Simulation summary

| Formula | Space group | Case | Functional | Remark | Surface energy [J/m²] |
|---|---|---|---|---|---|
| Nb2CoOsSn2(211) surface | I-42d | - | r2SCAN | - | 2.04 |
| BaSm2FeS5(001) surface | I4/mcm | - | r2SCAN | - | 0.71 |
| MgZr3 | Pm-3n | (221) surface | r2SCAN | - | 1.59 |
| MnAl3 | P-6m2 | (21-30) surface | r2SCAN | - | 1.39 |
| AgSn2Sb3 | Cc | (021) surface | r2SCAN+rVV10 | - | 0.54 |
| CaSn2S2(11-22) surface | P-3m1 | - | r2SCAN+rVV10 | - | 0.51 |
| SiTe2(010) surface | Ibam | - | r2SCAN+rVV10 | - | 0.16 |
| Y2ScAlO6(201) surface | P42 | - | r2SCAN | perhaps lowered by a distortion | 1.57 |
| ScWC2(10-13) surface | P63/mmc | - | r2SCAN | - | 2.26 |
| rock salt SrSe(110) surface | Fm-3m | terminated by a half layer of SrSe, with SrSe beneath | r2SCAN+rVV10 | - | 0.77 |
| FeSi-type RuGe(201) surface | - | - | r2SCAN | - | 1.88 |
| Mo6Co5Si7(310) surface | C2/m | nonmagnetic calculation | r2SCAN | - | 2.64 |
| B2 BaS(221) surface | - | - | r2SCAN | perhaps lowered by a distortion | 0.53 |
| TaNbO4 | C2/m | (001) surface | r2SCAN | - | 0.94 |
| hexagonal Na3Bi | P63/mmc | (10-10) surface, ending in half a plane of Na over Na2Bi | r2SCAN+rVV10 | - | 0.35 |
| SrAu2SnS4(100) surface | I222 | slab thickness = 16.2 Å | r2SCAN | - | 0.43 |
| BaMnBiF(103) surface | P4/nmm | Ba-terminated, with MnBiF beneath | r2SCAN+rVV10 | - | 0.74 |
| wolframite-type ScNbO4(110) surface | P2/c | slab thickness = 7.3 Å | LDA | doubtful: it includes the strain energy of another functional's geometry | 1.64 |
| Cd3SSeTe(10-10) surface | P63mc | slab thickness = 11.3 Å | mBEEF | doubtful: it includes the strain energy of another functional's geometry | 0.21 |
| Y6PdZn5(100) surface | Immm | Y6PdZn5-terminated, with Y6PdZn5 beneath | r2SCAN | - | 1.16 |
| antifluorite Na2Te(110) surface | - | Na2Te-terminated, with Na2Te beneath | r2SCAN+rVV10 | - | 0.38 |
| CsHfTe2(11-23) surface | R-3m | - | r2SCAN+rVV10 | - | 0.34 |
| CdZn4Se5(100) surface | I-4 | - | r2SCAN+rVV10 | - | 0.66 |
| Na4Ge2Te5(201) surface | P-1 | - | r2SCAN | - | 0.24 |